Computed values

crystal & space group & functional & result \\
\hline
indium aluminum nitride (In3AlN4) & R-3m, No. 166 & GFN1-xTB (tight binding) & volume of the unit cell (hexagonal axes) 320.4 Å³; number of formula units Z 3 \\
TiTaGe2 & P4/mmm & PBEsol & volume of the unit cell (Z = 1) 68.83 Å³; volume per atom 17.21 Å³ \\
Ba2Bi2O5 & Pbam & r²SCAN & volume of the unit cell (18 atoms) 326.3 Å³ \\
tungsten titanium oxide (WTiO4) & Cmmm, No. 65 & LDA & volume of the unit cell 125.8 Å³; number of atoms in the cell 12 \\
Al3PSe3 & Cm & HSE06 & volume of the unit cell (Z = 2) 331.0 Å³ \\
zirconium titanium selenide (Zr3TiSe8) & Amm2, No. 38 & PBE & volume of the unit cell 711.3 Å³; number of formula units Z 2 \\
copper gallium aluminum selenide (Cu2GaAlSe4) & I-4, No. 82 & r²SCAN+rVV10 & volume of the unit cell (16 atoms) 343.0 Å³ \\
intermetallic PtPdNi2 & R3m, No. 160 & EAM (force field) & volume of the unit cell (hexagonal axes) 155.9 Å³; number of atoms in the cell 12 \\
thallium silver iodide (Tl2AgI3) & R-3, No. 148 & r²SCAN+rVV10 & volume of the unit cell (hexagonal axes, Z = 9) 1855 Å³ \\
strontium ruthenium iridium boride (SrRuIrB2) & I-4m2, No. 119 & r²SCAN & volume of the unit cell 166.9 Å³; number of atoms in the cell 10; volume per atom 16.69 Å³ \\
intermetallic WRu2Ga & Fm-3m, No. 225 & PBEsol & volume of the unit cell (Z = 4) 224.6 Å³ \\
BaTi2Sb2S & P4/mmm, No. 123 & PET-OMat-S (machine-learned potential) & volume of the unit cell (6 atoms) 148.6 Å³ \\